DFT results

At the HISS level, a neutral H interstitial in ZrPtSe2Te2 [P-3m1] (24-atom cell) shows a density of states within about 0.4 eV of the Fermi energy of 0.162 states/eV per atom.

According to GGA-PBEsol, a vanadium atom occupying a Cr lattice site in cubic Laves phase NbCr$_{2}$ (substitution level 1/16) has a density of states within about 0.4 eV of the Fermi energy of 1.069 states/eV per atom.

At the r²SCAN level, tetragonal TiIrNi$_{2}$Ge$_{2}$ [P4mm, No. 99] shows a density of states within about 0.4 eV of the Fermi energy of 0.901 states/eV per atom.

According to AM05, orthorhombic iron dicarbide [Pnnm, No. 58] (in the FeN$_{2}$ lattice) has a density of states within about 0.4 eV of the Fermi energy of 0.794 states/eV per atom, a spin polarization around the Fermi energy of -31.53 % and a largest on-site spin moment of 0.353 Bohr magnetons.

At the PBEsol+SOC level, tetragonal MnCu$_{14}$Sn [P4/mmm, No. 123] shows a density of states within about 0.4 eV of the Fermi energy of 0.363 states/eV per atom, a largest on-site spin moment of 3.714 Bohr magnetons and a maximum absolute site-resolved orbital moment m$_{orb}$ of 0.012 Bohr magnetons.

At the r²SCAN+D3(BJ)-ATM level, W$_{\mathrm{Cu}}$ (4-fold site) in tetragonal Cu$_{4}$O$_{3}$ [I4$_{1}$/amd, No. 141] (substitution level 1/16) shows a density of states within about 0.4 eV of the Fermi energy of 0.265 states/eV per atom, a spin polarization around the Fermi energy of -51.38 %, a total magnetization of the cell of 3.404 Bohr magnetons and a largest on-site spin moment of 0.582 Bohr magnetons.

According to GGA-PBEsol, AgFe2SbTe4 [Aem2] (+1.2% biaxial strain in the (001) plane) has a density of states within about 0.4 eV of the Fermi energy of 0.792 states/eV per atom, a spin polarization around the Fermi energy of 4.11 %, a largest on-site spin moment of 2.694 Bohr magnetons, a ΔE vs. the undeformed cell of 1.033 meV/atom and a ⟨σ$_{∥}$⟩ (tension positive) of 0.445 GPa.

At the WC level, Cu substituting for Zn in Mg5ZnGa2 [P63/mmc] (1 in 6) shows a density of states within about 0.4 eV of the Fermi energy of 0.273 states/eV per atom.

According to optB88-vdW, V$_{\mathrm{Y}}^{0}$ in hexagonal YAuSi [P6$_{3}$mc, No. 186] (supercell of 24 atoms) has a density of states within about 0.4 eV of the Fermi energy of 0.455 states/eV per atom.

According to GGA-PBEsol, tetragonal Ir$_{2}$RhAl$_{3}$ [P4/mmm, No. 123] has a density of states within about 0.4 eV of the Fermi energy of 0.300 states/eV per atom.

According to OFR2, Nb substituting for Ge in β-MoGe2 [I4/mmm] (1 in 18) has a density of states within about 0.4 eV of the Fermi energy of 0.303 states/eV per atom.

According to GGA-PBEsol, cubic InPd [Pm$\bar{3}$m, No. 221] (remark: doubtful) has a density of states within about 0.4 eV of the Fermi energy of 0.370 states/eV per atom.

At the LDA level, tetragonal BaSr$_{2}$In [P4mm, No. 99] shows a density of states within about 0.4 eV of the Fermi energy of 1.014 states/eV per atom.

According to optPBE-vdW, tetragonal HfTiPt$_{9}$In [I4/mmm, No. 139] (8 GPa) has a density of states within about 0.4 eV of the Fermi energy of 0.422 states/eV per atom.

According to AM05, TaHf2AlB8 [P6/mmm] has a density of states within about 0.4 eV of the Fermi energy of 0.170 states/eV per atom.

At the mBEEF level, tetragonal W$_{16}$Ge$_{4}$GaSi$_{27}$ [I4mm, No. 107] shows a density of states within about 0.4 eV of the Fermi energy of 0.164 states/eV per atom.